Calculated properties

| compound | symmetry | case | theory | magnetic moment [μB per atom] | experimental value |
|---|---|---|---|---|---|
| GdGa3O6 | R3 | -1.2% uniaxial strain along [0001] | RS-DDH | 0.70 | - |
| Pd₃Pt₃V₂ | Fmmm | - | WC | 0.30 | - |
| SrCuS2O6 | P-1 | - | DFT-r2SCAN | 0.00 | - |
| Co3CuAl4 | P3m1 | - | r2SCAN+rVV10 | 0.58 | - |
| iron mononitride (FeN) | F-43m | - | DFT-r2SCAN | 0.00 | - |
| Cu₃LaO₁₂V₄ | C2/m | - | PBE+U | 0.05 | - |
| AgCuF₆Sn | P-31c | - | DFT-r2SCAN | 0.01 | - |
| Pt3Ni2 | P-1 | spins ferromagnetic | HSE12 | 0.66 | - |
| InSSc₂ | R-3m | - | DFT-r2SCAN | 0.00 | - |
| V6PdPt | Pm-3 | - | DFT-r2SCAN | 0.00 | - |
| AsCaLi | Pnma | - | DFT-r2SCAN | 0.00 | - |
| CoLa₈Ni₂Ru | P2/m | - | DFT-r2SCAN | 0.00 | - |
| Ga₅Mn₄Ni | P4/mmm | with the lattice vectors of Mn₄NiAl₅ | DFT-r2SCAN | 1.13 | - |
| AlMg₁₄Sb | P-6m2 | - | DFT-r2SCAN | 0.00 | - |
| perovskite GdO₃Ti | - | - | r2SCAN+U | 1.20 | saturation moment per atom = 1.16 μB (at high field, magnetization) |
| CuLa₃Pt | C2/m | - | DFT-r2SCAN | 0.12 | - |
| CoTiZn | Cmcm | - | DFT-r2SCAN | 0.00 | - |
| NO₄Ta₃ | P6₃/m | - | DFT-r2SCAN | 0.00 | - |
| CrMn₃Nb₄ | P4/mmm | - | rMS-RPBEl | 0.03 | - |
| CFeSr | P4/nmm | - | r2SCAN+rVV10 | 0.00 | - |
| CaGeN₂ | Pca2₁ | - | DFT-r2SCAN | 0.00 | - |
| As₂CrRh | Pmc2₁ | - | DFT-r2SCAN | 0.61 | - |
| NaO₆PuSr₂ | P2₁/c | - | DFT-r2SCAN | 0.10 | - |
| rubidium niobate (RbNbO₃) | P4mm | - | DFT-r2SCAN | 0.00 | - |